Simulation summary

| compound | space group | theory | remark | orientationally averaged electronic relative permittivity ε<sub>r</sub>,∞ | directionally averaged long-wavelength refractive index |
|---|---|---|---|---|---|
| LiCdInSe3 | Cm | GGA-PBEsol | doubtful | 6.665 | 2.582 |